Simulation summary

crystal & symmetry & theory & remark & result \\
\hline
trigonal AlSeCl & P3m1 & rVV10 & - & volume of the unit cell (Z = 1) 78.74 Å³ \\
tetragonal CsCl$_{2}$ & I4/mmm & MACE-MPA-0 (machine-learned potential) & - & volume of the unit cell 515.3 Å³; number of atoms in the cell 12 \\
monoclinic CuTe$_{2}$Cl & P2$_{1}$/c & DFT (PBE) & - & volume of the unit cell 492.6 Å³; number of atoms in the cell 16; volume per atom 30.79 Å³ \\
monoclinic GaAlNAs & Pm & DFT (PBEsol) & - & volume of the unit cell 127.6 Å³; number of formula units Z 2 \\
cubic Be$_{5}$Zn & F$\bar{4}$3m & DFT-LDA & - & volume of the unit cell 206.8 Å³; number of atoms in the cell 24 \\
tetragonal CdHgS$_{2}$ & P$\bar{4}$m2 & Stillinger-Weber (force field) & - & volume of the unit cell (4 atoms) 99.93 Å³ \\
rhombohedral SrPdZnGa & R3m & PET-OMat-S (machine-learned potential) & - & volume of the unit cell (hexagonal axes, Z = 3) 281.9 Å³; volume per atom 23.49 Å³ \\
La2InAl & P4/mmm & PET-MAD-S 1.6 (machine-learned potential) & doubtful: it relaxed to a cell whose proportions differ from the given one's by over 8% & volume of the unit cell 115.7 Å³; number of formula units Z 1 \\
CaAg2WS4 & P-1 & DFT (r2SCAN) & - & volume of the unit cell (Z = 8) 1335 Å³ \\
cubic Ce$_{6}$Ni$_{6}$P$_{17}$ & I$\bar{4}$3m & DFT (r2SCAN) & - & volume of the unit cell (Z = 2) 1033 Å³ \\
trigonal Ru$_{4}$Ir & P$\bar{3}$m1 & CHGNet 0.3.0 (machine-learned potential) & - & volume of the unit cell 140.7 Å³; number of formula units Z 2; volume per atom 14.07 Å³ \\
trigonal La$_{4}$Pt$_{2}$I$_{3}$ & P$\bar{3}$m1 & HSE06+D3 & - & volume of the unit cell (9 atoms) 289.6 Å³ \\